Within r2SCAN, YCu2Sb2 (space group Cmcm) is found to have a Cu–Cu nearest-neighbor distance of 2.49 angstrom, a nearest-neighbour bond length d(Cu–Sb) of 2.63 angstrom, a Sb–Sb nearest-neighbor distance of 3.03 angstrom and a nearest-neighbour bond length d(Y–Sb) of 3.18 angstrom.